Simulation summary

HgZnSTe [R3m] was studied in MACE-MPA-0 (machine-learned potential), where its lowest ω_opt(Γ) (< 0 if imaginary) equals 22.52 cm⁻¹.